Simulation summary

Cs2TlLaF6 [P21/c] / DFT (r2SCAN) / energy of formation: -3.3 eV/atom
NaNiVO4 [R-3] / DFT (r2SCAN) / net moment: 0.0 μB/atom
Na3DyCl6 [P21/c], Cl self-interstitial (Cl_i) / hybrid DFT (HSE06) (remark: 4f levels left out) / transition level above valence band (+1/-1): 1.81 eV / transition level below conduction band (+1/-1): 4.95 eV
C18H22N2O10 [P-1] / r2SCAN+rVV10 / field gradient Vzz (N): -6.43 ×10²¹ V/m² / field gradient's asymmetry (N): 0.28 / quadrupole coupling size (N): 3.18 MHz / highest NQR line (N): 2.61 MHz
TiSi2C3 [Imm2] / MS0 / computed widest gap near the Fermi level: 1.346 eV / computed gap between filled and empty levels: 1.346 eV
RhPd2In4 [I4/mmm] / DFT (r2SCAN) / resistivity times mean free path along worst axis: 10.8 ×10⁻¹⁶ Ω m²
Sc3Ti3C5 [Cm] / DFT (r2SCAN) / energy of formation: -0.8 eV/atom
P63/mmc Ti(10-10) on P-3m1 HfS2(0001) / r2SCAN+rVV10 / shortest distance across: 2.31 Å / interface dipole: -1.40 eV
Ba2NiSn6 [P-3m1] / DFT (r2SCAN) / bulk modulus: 32 GPa
Heusler Co2MnGe(111)/orthorhombic YCuS2(001) / r2SCAN+rVV10 / shortest distance across: 2.24 Å / interface dipole: -1.11 eV
Pd5SnTe2 [I4/mmm] / r2SCAN+rVV10 / elastic constant (C11): 119 GPa / elastic constant (C12): 46.1 GPa / elastic constant (C13): 30.9 GPa / elastic constant (C33): 61.6 GPa / elastic constant (C44): 36.9 GPa / elastic constant (C66): 52.5 GPa
kesterite AZTS, substitutional N impurity at the S site (N_S) / DD-RSH-CAM / transition level above valence band (0/-1): 0.97 eV / transition level below conduction band (0/-1): 1.15 eV